Formula  Method  Cell volume V (Z = 1) [Å³]  Volume per atom [Å³]
Cu3Au-type InPt3  DFT (LDA)  62.12  15.53